Computed values

Crystal & Symmetry & System & Functional & Remark & Result \\
\hline
monoclinic HfO$_2$ & P2$_1$/c & carbon on the oxygen site adjacent to lanthanum on the hafnium site & DFT-HSE06 & the host may rearrange around C_O–La_Hf(+5); C_O–La_Hf(+5) may not be converged & (5+/3+) thermodynamic transition level above the valence band edge 2.21 eV; (5+/3+) thermodynamic transition level below the conduction band edge 3.48 eV \\
Bi2 O9 Se3 & P2$_1$/c & oxygen self-interstitial & DFT-HSE06 & further charges may be stable & (0/2-) thermodynamic transition level above the valence band edge 2.80 eV; (0/2-) thermodynamic transition level below the conduction band edge 1.98 eV \\
monoclinic La$_2$SiO$_5$ & - & silicon vacancy & r2SCAN with HSE06 band edges & further charges may be stable & (3+/2+) thermodynamic transition level above the valence band edge 0.77 eV; (3+/2+) thermodynamic transition level below the conduction band edge 5.46 eV; (2+/0) thermodynamic transition level above the valence band edge 1.55 eV; (2+/0) thermodynamic transition level below the conduction band edge 4.69 eV; (0/2-) thermodynamic transition level above the valence band edge 2.23 eV; (0/2-) thermodynamic transition level below the conduction band edge 4.01 eV \\
Ba1 Se3 & P$\bar{4}$2$_1$m & barium vacancy & r2SCAN+rVV10 with HSE06 band edges & further charges may be stable & (0/2-) thermodynamic transition level above the valence band edge 0.51 eV; (0/2-) thermodynamic transition level below the conduction band edge 1.41 eV \\
TlHCO$_2$ & Pnna & hydrogen vacancy & r2SCAN with HSE06 band edges & - & (0/-) thermodynamic transition level above the valence band edge 3.05 eV; (0/-) thermodynamic transition level below the conduction band edge 1.36 eV \\
S3 Se1 Zn4 & R3m & selenium-on-zinc antisite, at (0, 0, 0.5), Wyckoff 3a & r2SCAN with HSE06 band edges & further charges may be stable & (+/0) thermodynamic transition level above the valence band edge 0.37 eV; (+/0) thermodynamic transition level below the conduction band edge 2.34 eV; (0/-) thermodynamic transition level above the valence band edge 1.68 eV; (0/-) thermodynamic transition level below the conduction band edge 1.04 eV; (-/2-) thermodynamic transition level above the valence band edge 1.93 eV; (-/2-) thermodynamic transition level below the conduction band edge 0.79 eV \\
orthorhombic BaF2 & Pnma & F vacancy, site 4c at 0.47 0.25 0.83 & DD-RSH-CAM & - & (+/0) thermodynamic transition level above the valence band edge 9.32 eV; (+/0) thermodynamic transition level below the conduction band edge 3.22 eV; (0/-) thermodynamic transition level above the valence band edge 10.65 eV; (0/-) thermodynamic transition level below the conduction band edge 1.89 eV \\
monoclinic ZrO$_2$ & P2$_1$/c & calcium on the zirconium site adjacent to calcium on the zirconium site & DFT-HSE06 & the host may rearrange around Ca_Zr–Ca_Zr(-2) & (2-/4-) thermodynamic transition level above the valence band edge 1.98 eV; (2-/4-) thermodynamic transition level below the conduction band edge 3.23 eV \\